We ran r²SCAN on MgIr3(SO4)6 (space group R3) and found that its B$_0$ is 67 GPa.